DFT results

## NiIr<sub>2</sub>Zn<sub>5</sub> (space group I4/mmm, tetragonal)
r2SCAN meta-GGA results
width of the photon-energy range with hyperbolic dispersion: 0.00 eV
mean interband ε″ (800–2500 nm): 51

## Ta<sub>2</sub>BS (space group P6<sub>3</sub>/mmc, hexagonal)
r2SCAN meta-GGA results
width of the photon-energy range with hyperbolic dispersion: 0.00 eV
mean interband ε″ (800–2500 nm): 29

## Sr<sub>2</sub>RhPt<sub>3</sub>Sn<sub>4</sub> (space group P-4m2, tetragonal)
r2SCAN meta-GGA results
width of the photon-energy range with hyperbolic dispersion: 0.00 eV
mean interband ε″ (800–2500 nm): 37

## Cu<sub>2</sub>Si (space group Cmmm, orthorhombic)
r2SCAN meta-GGA results
width of the photon-energy range with hyperbolic dispersion: 0.00 eV
mean interband ε″ (800–2500 nm): 41

## LaFeNi3Cu (space group P-6m2)
r2SCAN meta-GGA results
width of the photon-energy range with hyperbolic dispersion: 0.00 eV
mean interband ε″ (800–2500 nm): 42

## ScGaSi (space group C2/m, monoclinic)
r2SCAN meta-GGA results
width of the photon-energy range with hyperbolic dispersion: 0.00 eV
mean interband ε″ (800–2500 nm): 48

## Y<sub>2</sub>Cu<sub>4</sub>Ga<sub>3</sub>Ge (space group P-4m2, tetragonal)
r2SCAN meta-GGA results
width of the photon-energy range with hyperbolic dispersion: 0.00 eV
mean interband ε″ (800–2500 nm): 29

## Sc5HfAl6 (space group Immm)
r2SCAN meta-GGA results
width of the photon-energy range with hyperbolic dispersion: 0.00 eV
mean interband ε″ (800–2500 nm): 24

## PdPt<sub>2</sub>Al<sub>2</sub> (space group P4/mbm, tetragonal)
r2SCAN meta-GGA results
width of the photon-energy range with hyperbolic dispersion: 0.00 eV
mean interband ε″ (800–2500 nm): 29

## Sc<sub>4</sub>Pt<sub>2</sub>Zn<sub>3</sub> (space group P-3m1, trigonal)
r2SCAN meta-GGA results
width of the photon-energy range with hyperbolic dispersion: 0.00 eV
mean interband ε″ (800–2500 nm): 43

## WRh<sub>5</sub> (space group Amm2, orthorhombic)
r2SCAN meta-GGA results
width of the photon-energy range with hyperbolic dispersion: 0.00 eV
mean interband ε″ (800–2500 nm): 73

## TbNiGa<sub>2</sub> (space group Cmcm, orthorhombic)
r2SCAN meta-GGA results
width of the photon-energy range with hyperbolic dispersion: 0.00 eV
mean interband ε″ (800–2500 nm): 28

## TiPd<sub>6</sub>Pt (space group P4/mmm, tetragonal)
r2SCAN meta-GGA results
width of the photon-energy range with hyperbolic dispersion: 0.00 eV
mean interband ε″ (800–2500 nm): 54

## ErCd<sub>3</sub> (space group Cmcm, orthorhombic)
r2SCAN meta-GGA results
width of the photon-energy range with hyperbolic dispersion: 0.00 eV
mean interband ε″ (800–2500 nm): 37

## Pt<sub>2</sub>Bi (space group C2/m, monoclinic)
r2SCAN meta-GGA results
width of the photon-energy range with hyperbolic dispersion: 0.00 eV
mean interband ε″ (800–2500 nm): 42

## Mg<sub>4</sub>NbRh<sub>5</sub> (space group P4/mmm, tetragonal)
r2SCAN meta-GGA results
width of the photon-energy range with hyperbolic dispersion: 0.00 eV
mean interband ε″ (800–2500 nm): 41

## La2RhCu3Sb4 (space group P-4m2)
r2SCAN meta-GGA results
width of the photon-energy range with hyperbolic dispersion: 0.00 eV
mean interband ε″ (800–2500 nm): 32

## FrPdTe (space group C2/m)
r2SCAN+rVV10 results
width of the photon-energy range with hyperbolic dispersion: 1.48 eV
mean interband ε″ (800–2500 nm): 1.8

## PdTeSe<sub>2</sub> (space group P2/c, monoclinic)
r2SCAN meta-GGA results
width of the photon-energy range with hyperbolic dispersion: 0.00 eV
mean interband ε″ (800–2500 nm): 40

## LaMg<sub>5</sub>Ga<sub>2</sub> (space group Immm, orthorhombic)
r2SCAN meta-GGA results
width of the photon-energy range with hyperbolic dispersion: 0.00 eV
mean interband ε″ (800–2500 nm): 36

## Hf<sub>4</sub>RuRh<sub>3</sub> (space group I4/mmm, tetragonal)
r2SCAN meta-GGA results
width of the photon-energy range with hyperbolic dispersion: 0.00 eV
mean interband ε″ (800–2500 nm): 26

## Mg<sub>2</sub>SnS (space group R-3m, rhombohedral)
r2SCAN meta-GGA results
width of the photon-energy range with hyperbolic dispersion: 1.08 eV
mean interband ε″ (800–2500 nm): 1.3

## ZrS (space group P4/nmm)
r2SCAN meta-GGA results
width of the photon-energy range with hyperbolic dispersion: 0.00 eV
mean interband ε″ (800–2500 nm): 17

## PtCu<sub>4</sub>Ga (space group P-3m1, trigonal)
r2SCAN meta-GGA results
width of the photon-energy range with hyperbolic dispersion: 0.00 eV
mean interband ε″ (800–2500 nm): 27

## Sc8AsP3Se4 (space group R-3m)
r2SCAN meta-GGA results
width of the photon-energy range with hyperbolic dispersion: 0.18 eV
mean interband ε″ (800–2500 nm): 4.0

## Ba<sub>2</sub>Bi<sub>3</sub>Sb<sub>2</sub> (space group C2/m, monoclinic)
r2SCAN+rVV10 results
width of the photon-energy range with hyperbolic dispersion: 0.00 eV
mean interband ε″ (800–2500 nm): 27

## Y<sub>2</sub>CuGa<sub>5</sub> (space group I4mm, tetragonal)
r2SCAN meta-GGA results
width of the photon-energy range with hyperbolic dispersion: 0.00 eV
mean interband ε″ (800–2500 nm): 43

## Ca<sub>3</sub>Zn<sub>9</sub>Ge<sub>2</sub> (space group Immm, orthorhombic)
r2SCAN meta-GGA results
width of the photon-energy range with hyperbolic dispersion: 0.00 eV
mean interband ε″ (800–2500 nm): 48

## La<sub>4</sub>Sc (space group I4/mmm, tetragonal)
r2SCAN meta-GGA results
width of the photon-energy range with hyperbolic dispersion: 0.00 eV
mean interband ε″ (800–2500 nm): 44

## Nb<sub>2</sub>CSe (space group P6<sub>3</sub>/mmc, hexagonal)
r2SCAN meta-GGA results
width of the photon-energy range with hyperbolic dispersion: 0.00 eV
mean interband ε″ (800–2500 nm): 34

## ZrNi<sub>2</sub>B<sub>2</sub> (space group I4/mmm, tetragonal)
r2SCAN meta-GGA results
width of the photon-energy range with hyperbolic dispersion: 0.00 eV
mean interband ε″ (800–2500 nm): 45

## La<sub>3</sub>Mg<sub>2</sub>Pd<sub>3</sub>In (space group Amm2, orthorhombic)
r2SCAN meta-GGA results
width of the photon-energy range with hyperbolic dispersion: 0.00 eV
mean interband ε″ (800–2500 nm): 39